First-principles data

1. amorphous O<sub>0.6</sub>La<sub>0.4</sub>, Yb<sub>La</sub> center, mean over sites, Fermi level at the valence band's top, against fcc Yb and double hcp La: r²SCAN (remark: the same calculation in HSE06 failed its lab check; a learned potential made the glass; a lower structure may be missing) formation energy E^f[X^q] at q = +1 0.74 eV, formation energy E^f[X^q] at q = 0 0.86 eV
2. CsTl<sub>2</sub>MnCl<sub>5</sub> [I4/mcm, #140]: r2SCAN+U+rVV10 calculated bandgap 3.74 eV
3. Sc<sub>4</sub>RhAl<sub>12</sub> [Im-3m, #229]: r²SCAN incompressibility 99 GPa
4. Mg<sub>2</sub>Rh<sub>5</sub>GeB<sub>2</sub> [P4/mbm, #127]: r2SCAN+SOC (remark: The undoped crystal's own electrons and holes change the coefficient by 10 μV/K or more up to 10²⁰ per cm³ at 300 K, up to 10²⁰ at 600 K and up to 10²¹ at 900 K, and the second set's often at heavier doping and lower temperature too. Those values hang on the overlap, and on giving electrons and holes the same relaxation time. r2SCAN can close a real gap) ratio of electrical conductivity to relaxation time at 300 K without doping 150 ×10¹⁸ per Ω m s, ratio of electrical conductivity to relaxation time at 600 K without doping 150 ×10¹⁸ per Ω m s, ratio of electrical conductivity to relaxation time at 900 K without doping 160 ×10¹⁸ per Ω m s
5. Ti10BSb6 [P-31m]: r²SCAN ⟨V<sub>Bader</sub>⟩(Ti) 11.9 Å³, ⟨V<sub>Bader</sub>⟩(B) 15.9 Å³, ⟨V<sub>Bader</sub>⟩(Sb) 27.7 Å³
6. In<sub>3</sub>GaO<sub>6</sub> [Ia-3, #206], V<sub>In</sub> center: r2SCAN with HSE06 band edges unpaired electron count at charge +3 0.00, unpaired electron count at charge +2 1, unpaired electron count at charge +1 0.00, unpaired electron count at charge 0 1, unpaired electron count at charge -1 0.00, unpaired electron count at charge -2 1
7. MgBi<sub>2</sub>O<sub>6</sub> [P4<sub>2</sub>/mnm, #136], +3% uniaxial strain along [001]: r²SCAN mean lateral strain ε<sub>lat</sub> -0.998 %
8. HfPd<sub>5</sub> [Cmmm, #65]: r2SCAN+rVV10 formation energy from the elements -0.65 eV atom⁻¹
9. CaCu<sub>4</sub>Al<sub>6</sub> [P-6m2, #187]: r²SCAN reflectance trough wavelength 500 nm, reflectance at the dip minimum 62 %
10. NaYSeTe [I2<sub>1</sub>2<sub>1</sub>2<sub>1</sub>, #24], +1.6% biaxial strain in the (001) plane: r²SCAN lowest q = 0 optical phonon frequency ν<sub>opt</sub> (minus sign if imaginary) 57.80 cm^-1, ε<sub>∞</sub> (isotropic average) 5.136, long-wavelength refractive index n<sub>∞</sub> averaged over polarisation directions 2.266
11. SiGe(110) contacted by RuSb: r2SCAN with HSE06 band edges (remark: this method failed its lab check) φ<sub>Bn</sub> 0.61 eV, φ<sub>Bp</sub> 0.42 eV
12. Nb<sub>2</sub>Te<sub>2</sub>Se [C2/m, #12], (100)-oriented surface: LDA specific surface energy 0.29 J/m^2
13. CuPSe<sub>3</sub> [P4<sub>2</sub>/mnm, #136]: r²SCAN ab-plane effective electron mass 1.7 m₀, electron mass parallel to the c-axis 7.1 m₀
14. Ti<sub>2</sub>NiIrCu<sub>2</sub>Al<sub>2</sub> [P-4m2, #115]: r²SCAN ε<sub>2</sub> at 0.5 eV excluding the intraband (Drude) term 16, ε<sub>2</sub> at 0.75 eV excluding the intraband (Drude) term 22, ε<sub>2</sub> at 1 eV excluding the intraband (Drude) term 40, ε<sub>2</sub> at 1.25 eV excluding the intraband (Drude) term 24, ε<sub>2</sub> at 1.5 eV excluding the intraband (Drude) term 22, ε<sub>2</sub> at 2 eV excluding the intraband (Drude) term 21
15. In<sub>5</sub>P<sub>3</sub>S<sub>3</sub> [Pmm2, #25], (120)-oriented surface: r2SCAN+rVV10 specific surface energy 0.83 J/m^2
16. NiSi(BO<sub>3</sub>)<sub>2</sub> [R-3, #148], at 300 K: r2SCAN+U lattice thermal conductivity κ<sub>L</sub> in the a direction 26 W/mK, lattice contribution to the b-axis thermal conductivity 26 W/mK, c-axis phonon thermal conductivity k<sub>ph</sub> 19 W/mK
17. K3ReClF6 [P4/mbm]: HSE06 calculated bandgap 4.13 eV
18. MgPtAgZn [F-43m, #216]: r²SCAN mean Bader charge on magnesium atoms 1.62 e, mean Bader charge on platinum atoms -1.58 e, mean Bader charge on silver atoms -0.43 e, mean Bader charge on zinc atoms 0.39 e
19. Cs<sub>2</sub>SiP<sub>2</sub> [Ibam, #72]: LDA (remark: doubtful: it includes the strain energy of another functional's geometry) formation energy from the elements -0.55 eV atom⁻¹
20. Ag<sub>2</sub>PbNpI<sub>8</sub> [P-1, #2]: r2SCAN+U 5f orbital population per Np atom (occupied states) 3.9, occupied Np 5f band center relative to the valence band maximum -1.84 eV, 5p orbital population per I atom (occupied states) 5.3, occupied I 5p band center relative to the valence band maximum -1.77 eV
21. Y<sub>6</sub>Ge<sub>2</sub>AsS<sub>3</sub> [C2/m, #12]: r²SCAN 11 component of the elastic stiffness tensor in Voigt notation 175 GPa, 12 component of the elastic stiffness tensor in Voigt notation 32.7 GPa, 13 component of the elastic stiffness tensor in Voigt notation 30.6 GPa, 22 component of the elastic stiffness tensor in Voigt notation 148 GPa, 23 component of the elastic stiffness tensor in Voigt notation 60.5 GPa, 33 component of the elastic stiffness tensor in Voigt notation 148 GPa
22. MoRh<sub>6</sub>In [P4/mmm, #123]: r²SCAN L* value 88, a* value -3, CIE 1976 b* coordinate 2, CIELAB chroma C* 3
23. Sr<sub>7</sub>Ru<sub>6</sub>O<sub>21</sub> [R3, #146]: HSE06 calculated spin-resolved band gap (one channel) 1.77 eV
24. Ba2Ge5Si3O18 [P-6]: r2SCAN shifted to the HSE06 gap n(0) 1.68, high-frequency relative permittivity 2.83, n(589 nm) 1.70, zero-frequency electronic birefringence Δn(0) 0.007, refractive-index anisotropy at 589 nm 0.007, constringence 61